Calculated properties

ordered AlP₀.₅As₀.₅ [Pmn2₁, orthorhombic], on the lattice of Ga2PAs
functional: revPBE+D3(BJ)
hole mass (harmonic mean over directions): 0.356 m_e

BaAlSiH [P3m1, trigonal]
functional: LDA (VWN)
remark: doubtful
hole mass (harmonic mean over directions): 0.697 m_e

cubic AlAs, -0.8% biaxial strain in the (110) plane
functional: PBE+D4
hole mass (harmonic mean over directions): 0.245 m_e
energy relative to the unstrained cell: 1.416 meV/atom
mean in-plane stress, positive in tension: -1.223 GPa

ZrSiC₂ [R3m, rhombohedral], +2.25% uniaxial strain along [0001], other dimensions held
functional: PBEsol
hole mass (harmonic mean over directions): 0.764 m_e
energy relative to the unstrained cell: 7.132 meV/atom
uniaxial stress, positive in tension: 7.740 GPa

eskolaite (Cr₂O₃)
functional: r2SCAN
remark: doubtful
hole mass (harmonic mean over directions): 3.334 m_e

wurtzite BP [P63mc]
functional: PBEsol
hole mass (harmonic mean over directions): 0.361 m_e
shear modulus (Hill average): 164.0 GPa
Young's modulus (Hill average): 372.2 GPa
elastic constant C11: 413.0 GPa
elastic constant C12: 62.96 GPa
elastic constant C13: 27.72 GPa
experiment: BP (F-43m): shear modulus = 136 GPa, Young's modulus = 324 GPa

ordered Sc₀.₅Al₀.₅N [P-4m2, tetragonal]
functional: r2SCAN
hole mass (harmonic mean over directions): 1.901 m_e

SrAlSnH [P3m1, trigonal]
functional: SCAN
hole mass (harmonic mean over directions): 0.181 m_e

Al₃P₂Sb [I-4m2, tetragonal], +1.6% biaxial strain in the (001) plane, other dimensions held
functional: PBEsol
remark: doubtful
hole mass (harmonic mean over directions): 0.263 m_e

Al2AsSb [P-4m2], at 3 GPa
functional: r2SCAN
hole mass (harmonic mean over directions): 0.236 m_e

BaCO3 [R3m], +3% uniaxial strain along [0001]
functional: PBEsol
remark: doubtful
hole mass (harmonic mean over directions): 2.410 m_e

ordered Sc₀.₅In₀.₅N [R-3m, rhombohedral]
functional: vdW-DF-cx
hole mass (harmonic mean over directions): 0.413 m_e

ScInGaN₃ [P3m1, trigonal]
functional: PBE
hole mass (harmonic mean over directions): 0.680 m_e

Hf3ZrS5Se3 [Pm], +3% uniaxial strain along [100]
functional: PBE+D3(BJ)
hole mass (harmonic mean over directions): 0.293 m_e
energy relative to the unstrained cell: 7.589 meV/atom
uniaxial stress, positive in tension: 3.607 GPa

ordered Ta₀.₅Nb₀.₅BiO₅ [Pm, monoclinic], on the lattice of TaNbV2O10
functional: r2SCAN
remark: doubtful
hole mass (harmonic mean over directions): 2.878 m_e

Cs₂RbI₃ [P-3m1, trigonal]
functional: PBE
hole mass (harmonic mean over directions): 1.036 m_e
energy of mixing from CsI and RbI in the Pm-3m structure: 3.996 meV/atom

hexagonal Li₃P [P6₃/mmc, hexagonal], +1.5% biaxial strain in the (11-20) plane
functional: r2SCAN
hole mass (harmonic mean over directions): 0.620 m_e

Zn₃S₂Se [P3m1, trigonal], at 3 GPa
functional: rSCAN
hole mass (harmonic mean over directions): 0.369 m_e

RbO₃Cl [R3m, rhombohedral]
functional: WC
hole mass (harmonic mean over directions): 2.748 m_e

zinc-blende GaP [F-43m], +1.6% biaxial strain in the (001) plane, other dimensions held
functional: r2SCAN
hole mass (harmonic mean over directions): 0.214 m_e
energy relative to the unstrained cell: 6.425 meV/atom
mean in-plane stress, positive in tension: 3.083 GPa
experiment: unstrained GaP (F-43m): hole mass = 0.6 m_e (single value)

B₂AlN₃ [I-4m2, tetragonal]
functional: r2SCAN
remark: doubtful
hole mass (harmonic mean over directions): 0.775 m_e

Cs₂NaYBr₆ [Fm-3m, cubic], on the lattice of Cs2NaYCl6
functional: PBE
remark: doubtful
hole mass (harmonic mean over directions): 1.085 m_e

KNbO3 [Pm-3m], on the lattice of RbNbO3
functional: r2SCAN
remark: doubtful
hole mass (harmonic mean over directions): 1.547 m_e

YGaN2 [P3m1]
functional: PBEsol
remark: doubtful
hole mass (harmonic mean over directions): 1.643 m_e